Computed values

* SnGeSe2 [C2/m]: PBEsol unit-cell volume 189.9 Å³, number of formula units Z 2
* Se [R-3m]: HSE06+D3(BJ) unit cell volume (hexagonal axes) 144.0 Å³, number of atoms in the cell 6, volume per atom 24.00 Å³
* HfTiN2O [I4mm]: SCAN+rVV10 volume of the unit cell (Z = 2) 154.7 Å³
* BaAg6Sn6 [Immm]: r2SCAN cell volume 599.0 Å³, number of atoms in the cell 26
* Ni6In2N [Fm-3m]: PBEsol volume of the conventional unit cell (Z = 4) 422.5 Å³, volume per atom 11.73 Å³
* Hf4N4At3Br [Fmm2]: rVV10 volume of the conventional unit cell 1185 Å³, number of formula units Z 4
* Zn2SnSiO6 [R3]: MACE-MPA-0+D3(BJ) (machine-learned potential) volume of the unit cell (hexagonal axes) 300.2 Å³, number of formula units Z 3
* Ti2SnC MAX phase [P6_3/mmc]: r2SCAN unit cell volume (Z = 2) 119.0 Å³
* Na2CdTiO4 [I-4]: MACE-MPA-0 (machine-learned potential) unit cell volume (16 atoms) 250.6 Å³
* GeTiO4 [Pmmm]: MACE-MPA-0 (machine-learned potential) unit-cell volume (12 atoms) 122.8 Å³
* Sr2HgAsSb [Cmc2_1]: r2SCAN+D3(BJ) unit cell volume 612.2 Å³, number of formula units Z 4
* Y2CuAu [P21/m]: r2SCAN unit-cell volume 181.9 Å³, number of atoms in the cell 8
* La3NiAlS7 [P6_3]: r2SCAN unit-cell volume 546.5 Å³, number of atoms in the cell 24
* Ag2CuInS4 [Ama2]: PBEsol unit cell volume (32 atoms) 680.5 Å³
* La2Al3LuO9 [P3m1]: HSE06 volume of the unit cell 180.0 Å³, number of formula units Z 1
* CdSe [Fm-3m]: PET-OMat-S (machine-learned potential) unit cell volume (8 atoms) 189.9 Å³, volume per atom 23.74 Å³